- B-Nb2O5 (C2/c, #15): r2SCAN dimensionless Fröhlich coupling strength for electrons 2.32, electron polaron binding energy 212 meV, hole Fröhlich parameter α_h 3.76, binding energy of the hole polaron 354 meV, average LO phonon energy 89 meV
- HfTi4N4 (I4/m): r2SCAN size of the Ti NMR quadrupolar coupling C_Q 5.92 MHz, highest Ti NQR frequency 1.22 MHz, nitrogen electric field gradient (V_zz) 0.37 ×10²¹ V/m², quadrupole asymmetry parameter for nitrogen 0.23, size of the N NMR quadrupolar coupling C_Q 0.184 MHz, highest N NQR frequency 0.148 MHz
- K3TlNp2Te6 (C2/m, #12): HSE06 calculated electronic band gap 0.0 eV
- CaFeNiSi2 (I-4m2): r2SCAN net magnetization 0.0 Bohr magnetons per atom
- Ba2RhAgGa (P4/nmm, #129): r2SCAN shortest Rh–Ga bond length 2.53 angstrom, shortest Ba–Ag bond length 3.24 angstrom, shortest Ba–Rh bond length 3.35 angstrom
- LaCeMo2O8 (I-4, #82): r2SCAN+U formation energy from the elements -2.8 eV per atom
- Ca3SeS2 (P-3m1, #164), sulfur-site chlorine (ClS), defect formation energy minimized over growth conditions: r2SCAN with HSE06 band edges ΔE_f(q = +1) with the Fermi energy at the VBM -2.78 eV, ΔE_f(q = 0) with the Fermi energy at the VBM 0.28 eV
- Ga2RuO7 (P21/c, #14): r2SCAN+rVV10 cell volume per atom 11 Å3/atom
- K2C6O4Br2·2H2O (P21/c): r2SCAN+rVV10 energy above the ground-state hull 252 meV per atom, atomisation energy per atom 4.75 eV per atom, density ρ 2.64 g/cc
- Li2UTe3 (C2/m): r2SCAN+rVV10 uranium 6d occupation number per atom 2.5, uranium 5f occupation number per atom 3.0, U 5f-band center vs. E_F (occupied states) -0.82 eV, tellurium 5s occupation number per atom 1.7, Te 5s-band center vs. E_F (occupied states) -10.64 eV, tellurium 5p occupation number per atom 4.6
- MgIn2Se4 (R-3m): r2SCAN+rVV10 out-of-plane distance between a layer's outermost nuclei 10.15 angstrom, monolayer strain on release from the crystal -0.2 %, interlayer d-spacing of the bulk 13.27 angstrom, closest atomic contact between neighboring layers 3.92 angstrom
- K2CrWN4 (P1): r2SCAN electron effective mass m_n* (density of states) 1.2 m_0, effective DOS N_c (T = 300 K) 3.4e+19 cm^-3, energy difference from the first conduction band to the next with the same spin 0.02 eV, hole mass 1.2 m_0, density of states effective mass of holes 2.1 m_0, effective density of states in the valence band at 300 K 7.6e+19 cm^-3